DFT results

amorphous Si95Sr5 oxynitride with 93% N; r²SCAN+rVV10 (remark: a learned potential made the glass); constant-volume specific heat (harmonic approximation, 500 K): 0.903 J/g·K; constant-volume specific heat (harmonic approximation, 600 K): 0.969 J/g·K
a-Mo₀.₇₂Ni₀.₁₆Nb₀.₁₂; DFT-r2SCAN (remark: a learned potential made the glass; some cells are partly ordered); constant-volume specific heat (harmonic approximation, 500 K): 0.272 J/g·K; constant-volume specific heat (harmonic approximation, 600 K): 0.274 J/g·K
a-Mn₀.₅₆Co₀.₃₁Hf₀.₁₃; DFT-r2SCAN (remark: a learned potential made the glass; some cells are partly ordered); constant-volume specific heat (harmonic approximation, 100 K): 0.213 J/g·K; constant-volume specific heat (harmonic approximation, 150 K): 0.272 J/g·K; constant-volume specific heat (harmonic approximation, 200 K): 0.301 J/g·K; constant-volume specific heat (harmonic approximation, 250 K): 0.316 J/g·K; constant-volume specific heat (harmonic approximation, 300 K): 0.324 J/g·K; constant-volume specific heat (harmonic approximation, 400 K): 0.334 J/g·K
melt-quenched amorphous silicon boron oxynitride (Si₀.₉B₀.₁O₀.₆₅₃N₀.₈₆₅); r²SCAN+rVV10 (remark: a learned potential made the glass); constant-volume specific heat (harmonic approximation, 100 K): 0.190 J/g·K; constant-volume specific heat (harmonic approximation, 150 K): 0.343 J/g·K; constant-volume specific heat (harmonic approximation, 200 K): 0.482 J/g·K; constant-volume specific heat (harmonic approximation, 250 K): 0.605 J/g·K; constant-volume specific heat (harmonic approximation, 300 K): 0.710 J/g·K; constant-volume specific heat (harmonic approximation, 400 K): 0.871 J/g·K